Calculated properties

formula  symmetry  case  functional  vacuum work function [eV]
Sb3SnTe6  -  I_Te (site 3 of 6) in a sheet, 1/12 substitution  vdW-DF-cx  4.8
Al2MoZn  I4/mmm, no. 139  (112) facet  DFT (r2SCAN)  4.5